Simulation summary

At the DFT-HSE06 level, C6H7ClCoN2O3 (P21/c) shows a computed Eg (1L) of 2.73 eV.

At the DFT-HSE06 level, NiF3 (C2/m) shows a computed Eg (1L) of 3.21 eV.

At the DFT-HSE06 level, As4 S3 Se2 (C2/c) shows a computed Eg (1L) of 1.62 eV.

At the DFT-HSE06 level, S6 Te2 Zr1 (C2/m) shows a computed Eg (1L) of 1.55 eV.

According to DFT-HSE06, Br4 S9 V4 (P4/nmm) has a computed Eg (1L) of 1.66 eV.

At the r²SCAN+rVV10 level, GeTeSe (P1) shows a computed Eg (1L) of 0.56 eV, a computed minimum vertical band gap of the free-standing layer of 0.63 eV and a computed monolayer band gap with spin-orbit coupling of 0.59 eV.

At the DFT-HSE06 level, AuAlSe2 (Ibam) shows a computed Eg (1L) of 2.86 eV.

According to r²SCAN+rVV10, Hf1 S4 Sb1 (C2/m) has a computed Eg (1L) of 0.00 eV.

According to r²SCAN+rVV10, F2 O6 Pt1 S2 (P-3) has a computed Eg (1L) of 1.98 eV, a computed smallest monolayer direct gap within a single spin channel of 2.80 eV and a computed monolayer band gap with spin-orbit coupling of 1.83 eV.

According to DFT-HSE06, Mn3F8 (Cc) has a computed Eg (1L) of 2.74 eV.

At the DFT-HSE06 level, Cl4 Co1 Mg1 (P2/m) shows a computed Eg (1L) of 4.39 eV.

According to DFT-HSE06, CrOCl (Pmmn) has a computed Eg (1L) of 3.42 eV.

According to DFT-HSE06, Ca2 Ga2 S3 Se2 (P-3m1) has a computed Eg (1L) of 2.08 eV.

At the r²SCAN+rVV10 level, ThICl (P21/m) shows a computed Eg (1L) of 0.00 eV.

According to DFT-HSE06, C18H10CuN4O4 (P-1) has a computed Eg (1L) of 3.16 eV.

At the DFT-HSE06 level, BiSbTe3 (R3m) shows a computed Eg (1L) of 1.20 eV.

At the r²SCAN+rVV10 level, PtSe4 (P21/c) shows a computed Eg (1L) of 0.00 eV.

At the r²SCAN+rVV10 level, Br6 Gd1 Pu1 (C2) shows a computed Eg (1L) of 1.07 eV, a computed smallest monolayer direct gap within a single spin channel of 1.08 eV and a computed monolayer band gap with spin-orbit coupling of 0.92 eV.